Calculated properties

According to PBEsol, tetragonal Ga2CuAsTe2 (space group #119) has a cell volume of 304.5 Å³ and a number of atoms in the cell of 12.